Computed values

## BaCuSn2Se4 (Cmcm)
r2SCAN+rVV10 results
Ba-site V_zz: 3.88 ×10²¹ V/m²
electric field gradient asymmetry η at the barium nucleus: 0.44
absolute value of eQV_zz/h at the barium nucleus: 22.2 MHz
position of the highest-frequency peak in the barium NQR spectrum: 11.4 MHz
Cu-site V_zz: -2.37 ×10²¹ V/m²
electric field gradient asymmetry η at the copper nucleus: 0.18

## orthorhombic VWIr₂ (Cmmm)
r²SCAN results
V-site V_zz: -2.03 ×10²¹ V/m²
electric field gradient asymmetry η at the vanadium nucleus: 0.68
absolute value of eQV_zz/h at the vanadium nucleus: 2.55 MHz
position of the highest-frequency peak in the vanadium NQR spectrum: 0.520 MHz
W-site V_zz: -6.79 ×10²¹ V/m²

## monoclinic RhO(SO₄) (C2/c)
r²SCAN results
Rh-site V_zz: -17.0 ×10²¹ V/m²
electric field gradient asymmetry η at the rhodium nucleus: 0.59
S-site V_zz: -1.05 ×10²¹ V/m²
electric field gradient asymmetry η at the sulfur nucleus: 0.54
absolute value of eQV_zz/h at the sulfur nucleus: 1.76 MHz
position of the highest-frequency peak in the sulfur NQR spectrum: 0.923 MHz

## monoclinic C₅H₁₃ClN₂O₂S (P2₁/m)
r2SCAN+rVV10 results
O-site V_zz: 12.0 ×10²¹ V/m²
electric field gradient asymmetry η at the oxygen nucleus: 0.18
absolute value of eQV_zz/h at the oxygen nucleus: 7.41 MHz
position of the highest-frequency peak in the oxygen NQR spectrum: 2.21 MHz
S-site V_zz: 3.44 ×10²¹ V/m²
electric field gradient asymmetry η at the sulfur nucleus: 0.51

## rhombohedral Ca₃Pd₆PtB₂ (R-3m)
r²SCAN results
Pd-site V_zz: -9.87 ×10²¹ V/m²
electric field gradient asymmetry η at the palladium nucleus: 0.50
absolute value of eQV_zz/h at the palladium nucleus: 157 MHz
position of the highest-frequency peak in the palladium NQR spectrum: 45.2 MHz
B-site V_zz: -0.51 ×10²¹ V/m²
electric field gradient asymmetry η at the boron nucleus: 0.00

## rhombohedral Sc₃Zr₄TaN₈ (R-3m)
r²SCAN results
Sc-site V_zz: 0.25 ×10²¹ V/m²
electric field gradient asymmetry η at the scandium nucleus: 0.70
absolute value of eQV_zz/h at the scandium nucleus: 1.33 MHz
position of the highest-frequency peak in the scandium NQR spectrum: 0.271 MHz
Ta-site V_zz: 2.72 ×10²¹ V/m²
electric field gradient asymmetry η at the tantalum nucleus: 0.00

## tetragonal ScTiAu₄ (P4/mmm)
r²SCAN results
Sc-site V_zz: -0.13 ×10²¹ V/m²
electric field gradient asymmetry η at the scandium nucleus: 0.00
absolute value of eQV_zz/h at the scandium nucleus: 0.679 MHz
position of the highest-frequency peak in the scandium NQR spectrum: 0.146 MHz
Ti-site V_zz: 0.61 ×10²¹ V/m²
electric field gradient asymmetry η at the titanium nucleus: 0.00

## NdPt2 (Fd-3m)
r²SCAN results
Nd-site V_zz: 0.00 ×10²¹ V/m²

## orthorhombic Ag₃TaTe₂Se₂ (Cmm2)
r2SCAN+rVV10 results
Ta-site V_zz: 4.95 ×10²¹ V/m²
electric field gradient asymmetry η at the tantalum nucleus: 0.64
absolute value of eQV_zz/h at the tantalum nucleus: 379 MHz
position of the highest-frequency peak in the tantalum NQR spectrum: 77.7 MHz
Te-site V_zz: -2.19 ×10²¹ V/m²
electric field gradient asymmetry η at the tellurium nucleus: 0.35